DFT results

FeCrV4 in P4/mmm was studied in r2SCAN + SOC, where its μ_orb of Cr (spins ∥ c) equals -0.006 μ_B and its orbital moment μ_L of Cr for spins parallel to the a axis equals -0.008 μ_B.
Within r2SCAN + SOC, NiCu2SbS4 in I-42m is found to have a Ni orbital moment for magnetization along [110] of 0.067 μ_B.
Hf3CoRh2 in P4/mmm was studied in r2SCAN + SOC, where its μ_orb of Co (spins ∥ c) equals 0.071 μ_B, its μ_orb of Rh (spins ∥ c) equals 0.004 μ_B, its orbital moment μ_L of Co for spins parallel to the a axis equals 0.075 μ_B and its orbital moment μ_L of Rh for spins parallel to the a axis equals 0.007 μ_B.
MnCr3Ta2 in R-3m was studied in r2SCAN + SOC, where its Cr orbital moment for magnetization along [0.50 1 0.03] equals 0.005 μ_B.
VFe in Pm-3m was studied in r2SCAN + SOC, where its orbital moment μ_L of V for b-axis magnetisation equals -0.024 μ_B, its orbital moment μ_L of Fe for b-axis magnetisation equals 0.038 μ_B, its V orbital moment for magnetization along [1 0 −1] equals -0.024 μ_B and its Fe orbital moment for magnetization along [1 0 −1] equals 0.038 μ_B.
Ta2Co2RuIrZn2 in P-4m2 was studied in r2SCAN + SOC, where its μ_orb of Ru (spins ∥ c) equals 0.009 μ_B and its orbital moment μ_L of Ta for spins parallel to the a axis equals 0.000 μ_B.
Mn2PdCuN in P4/mmm was studied in r2SCAN + SOC, where its μ_orb of Cu (spins ∥ c) equals 0.005 μ_B and its orbital moment μ_L of Cu for spins parallel to the a axis equals 0.000 μ_B.
Within r2SCAN + SOC, Co8FeHf3 in R3m is found to have a μ_orb of Fe (spins ∥ c) of 0.079 μ_B and an orbital moment μ_L of Fe for spins parallel to the a axis of 0.080 μ_B.
Within r2SCAN + SOC, VAlInF6 in P312 is found to have a μ_orb of V (spins ∥ c) of -0.028 μ_B and a V orbital moment for magnetization along [1 −1 0] of -0.026 μ_B.
Within r2SCAN + SOC, Co2AuZn3 in Cmmm is found to have an orbital moment μ_L of Co for b-axis magnetisation of 0.064 μ_B, an orbital moment μ_L of Au for b-axis magnetisation of 0.001 μ_B and an orbital moment μ_L of Co for spins parallel to the a axis of 0.063 μ_B.
Cu4Pd3Ni in Immm was studied in r2SCAN + SOC, where its μ_orb of Ni (spins ∥ c) equals 0.061 μ_B and its orbital moment μ_L of Ni for spins parallel to the a axis equals 0.061 μ_B.
WVCu6Se8 in F-43m was studied in r2SCAN + SOC, where its μ_orb of V (spins ∥ c) equals -0.010 μ_B, its μ_orb of W (spins ∥ c) equals -0.002 μ_B, its orbital moment μ_L of V for spins parallel to the a axis equals -0.014 μ_B and its orbital moment μ_L of W for spins parallel to the a axis equals -0.015 μ_B.
IrFe4Ta in F-43m was studied in r2SCAN + SOC, where its orbital moment μ_L of Ta for spins parallel to the a axis equals -0.070 μ_B, its orbital moment μ_L of Fe for spins parallel to the a axis equals 0.103 μ_B and its orbital moment μ_L of Ir for spins parallel to the a axis equals 0.138 μ_B.
Ru2MnHf3 in P4/mmm was studied in r2SCAN + SOC, where its μ_orb of Mn (spins ∥ c) equals -0.014 μ_B and its orbital moment μ_L of Ru for spins parallel to the a axis equals -0.003 μ_B.
Within r2SCAN + SOC, Ti2NbMo in F-43m is found to have an orbital moment μ_L of Nb for spins parallel to the a axis of 0.003 μ_B and an orbital moment μ_L of Mo for spins parallel to the a axis of -0.004 μ_B.
Within r2SCAN + SOC, FeSc2GeC in P4/mmm is found to have a μ_orb of Fe (spins ∥ c) of 0.053 μ_B.
CuAl2-type Fe2B was studied in r2SCAN + SOC, where its orbital moment μ_L of Fe for spins parallel to the a axis equals 0.056 μ_B.
NiCo9V2 in P4/mmm was studied in r2SCAN + SOC, where its μ_orb of V (spins ∥ c) equals -0.017 μ_B, its μ_orb of Ni (spins ∥ c) equals 0.044 μ_B, its orbital moment μ_L of V for spins parallel to the a axis equals -0.017 μ_B and its orbital moment μ_L of Ni for spins parallel to the a axis equals 0.047 μ_B.
CrMg5S6 in C2/m was studied in r2SCAN + SOC, where its Cr orbital moment for magnetization along [1 0 0.98] equals -0.025 μ_B and its orbital moment μ_L of Cr for b-axis magnetisation equals -0.025 μ_B.
Within r2SCAN + SOC, Y2MnAuC in P4/mmm is found to have a μ_orb of Au (spins ∥ c) of -0.029 μ_B.
ScCoAs2 in P4/nmm was studied in r2SCAN + SOC, where its μ_orb of Co (spins ∥ c) equals 0.020 μ_B.
Within r2SCAN + SOC, K2CaVCl6 in Fm-3m is found to have a μ_orb of V (spins ∥ c) of -0.024 μ_B and an orbital moment μ_L of V for spins parallel to the a axis of -0.024 μ_B.
Ga2Co2YLa in P-3m1 was studied in r2SCAN + SOC, where its orbital moment μ_L of Co for spins parallel to the a axis equals 0.089 μ_B.
Within r2SCAN + SOC, Fe2VNb in P4/mmm is found to have a μ_orb of V (spins ∥ c) of -0.020 μ_B, an orbital moment μ_L of Nb for spins parallel to the a axis of -0.007 μ_B, an orbital moment μ_L of V for spins parallel to the a axis of -0.024 μ_B and an orbital moment μ_L of Fe for spins parallel to the a axis of 0.046 μ_B.